Calculated properties

crystal	symmetry	system	theory	remark	result
RhPdCsF6	Imma	-	DFT (r2SCAN)	-	effective mass of electrons along the crystallographic a axis 0.86 m0; electron effective mass along [001] 29 m0; electron m* (∥ b) 49 m0
cubic Ca2Ta2O7(110) with a cubic CoSi(110) overlayer	-	-	r2SCAN+rVV10 with HSE06 band edges	this method failed a lab check: a barrier's change between two metals on one substrate	n-type Schottky barrier 1.52 eV; p-type Schottky barrier 2.20 eV
SrY3	P-6m2	-	DFT (r2SCAN)	-	CIELAB lightness 80; color coordinate a* -2; b* value -1; chroma C* 2
ZnPdCaGe2	I-4m2	-	DFT (r2SCAN)	-	calcium 3d density of states at the Fermi energy per eV per calcium atom 0.23; palladium 4d density of states at the Fermi energy per eV per palladium atom 0.26; zinc 3d density of states at the Fermi energy per eV per zinc atom 0.015; germanium 4s density of states at the Fermi energy per eV per germanium atom 0.036; germanium 4p density of states at the Fermi energy per eV per germanium atom 0.36
V2SrF12	P-4m2	-	hybrid DFT (HSE06)	-	electronic part of the relative permittivity (εel) 2.24; refractive index n 1.50; optical birefringence 0.011; below-gap reflectance 0.039; electronic dipole polarizability 15.3 Å³ per formula unit
SnP2S6	R3	-	r2SCAN+rVV10	-	conduction-band effective mass 0.52 m0
Sn2Sc6As	P-62m	-	DFT (r2SCAN)	-	magnetic moment 0.49 μ_B/atom
RuLa2BaO7	P2_1/c	-	DFT (r2SCAN)	-	Ba root mean square displacement (1D RMSD) at 0 K 0.038 angstrom; La root mean square displacement (1D RMSD) at 0 K 0.034 angstrom; Ru root mean square displacement (1D RMSD) at 0 K 0.031 angstrom; O root mean square displacement (1D RMSD) at 0 K 0.061 angstrom
Pd2CaB	P6_222	-	DFT (r2SCAN)	-	ε′(633 nm) -7.6; absorptive part ε2 of the complex permittivity for 633 nm light 17
Sn2AlPd9	P-3m1	-	DFT-LDA	-	density of states within about 0.4 eV of the Fermi energy 0.630 states/eV per atom
InFeMn2N	P4/mmm	-	DFT (r2SCAN)	metallic, and in good metals electrons carry most of the heat	bulk modulus divided by modulus of rigidity 1.73; longitudinal sound velocity vL 5.34 km s⁻¹; S-wave velocity VS 3.05 km s⁻¹; average elastic wave velocity vm 3.39 km s⁻¹; Debye temperature TD 429 K; minimum lattice contribution to the thermal conductivity 1.2 W/mK
Hg3Te2Br2	I2_13	-	r2SCAN+rVV10 and r2SCAN	-	elastic stiffness C11 26.5 GPa; elastic stiffness C12 20.8 GPa; elastic stiffness C44 9.8 GPa
NbPb2Na3Se6	C2/m	-	r2SCAN+rVV10	-	average partial charge on sodium by Bader partitioning 0.86 e; average partial charge on lead by Bader partitioning 0.96 e; average partial charge on niobium by Bader partitioning 1.86 e; average partial charge on selenium by Bader partitioning -1.06 e
CrTi2V3P6O24	P1	-	r2SCAN+U shifted to the HSE06 gap	-	direct absorption edge (α = 1 μm⁻¹) 2.92 eV; computed E_onset − Eg 0.02 eV; direct absorption edge (α = 10 μm⁻¹) 5.03 eV; direct optical absorption coefficient α at λ = 589 nm 0.00 per μm; η_max of an ideal 0.5 μm thick solar cell (direct transitions only) 3.9 %
ZrPa3K4Te8	R-3m	-	r2SCAN+rVV10	-	barycentre of the filled part of the Zr 4d band referenced to the Fermi energy -2.32 eV; n(Te 5s) per atom summed over filled states 1.7; barycentre of the filled part of the Te 5s band referenced to the Fermi energy -11.61 eV; n(Te 5p) per atom summed over filled states 4.6; barycentre of the filled part of the Te 5p band referenced to the Fermi energy -3.27 eV
Np2BiRb3O9	P-3m1	-	DFT (r2SCAN)	-	in-plane electron effective mass m*ab 3.5 m0; electron effective mass along [001] 5.0 m0
CoTh2B10	Pbam	-	DFT (r2SCAN)	-	abs. cross section per particle volume (small sphere in water, 400–700 nm) 14 μm²/μm³; abs. cross section per particle volume (small sphere in water, 700–1350 nm) 8.6 μm²/μm³
LaKSiSe4	P2_1	-	r2SCAN and r2SCAN+rVV10	signs depend on the cell's orientation	EO coefficient r63 -0.11 pm/V; EO coefficient r41 0.05 pm/V
Ga3Sc5	P6_3/mcm	(10-10) facet, ScGa termination above Sc	DFT (r2SCAN)	-	vacuum work function 3.64 eV
Pd8Pt	I4/mmm	(001) facet, film 3.9 angstroms in thickness	DFT (PBEsol)	-	vacuum work function 5.31 eV
MnCsSbSe3	Cmc2_1	-	r2SCAN+rVV10	-	n(Sb 5p) per atom summed over filled states 2.4; n(Se 4p) per atom summed over filled states 4.8; centroid of the occupied Se 4p PDOS (E_VBM = 0) -2.53 eV
I3Cl	Cmc2_1	-	r2SCAN+rVV10 shifted to the HSE06 gap	-	refractive index n along [100] at λ = 589 nm 1.69; refractive index nb at 589 nm 2.76; nc(589 nm) 3.25
InRhMg2	P6_3/mmc	-	DFT (r2SCAN)	-	dNN(Rh–In) 2.67 angstrom; dNN(Mg–Rh) 2.72 angstrom
tetragonal ZnSnSb2(100) deposited on tetragonal AgInTe2(001), fit 2	-	-	r2SCAN+rVV10	-	shortest interatomic distance across the interface 2.69 angstrom